Computed values

| compound | symmetry | theory | absorption cross section per particle volume (C<sub>abs</sub>/V) for a small sphere immersed in water, 400 to 700 nm [μm²/μm³] | absorption cross section per particle volume (C<sub>abs</sub>/V) for a small sphere immersed in water, 700 to 1350 nm [μm²/μm³] |
|---|---|---|---|---|
| Y3Zr2TaN6 | C2/m | DFT (r2SCAN) | 49 | 3.0 |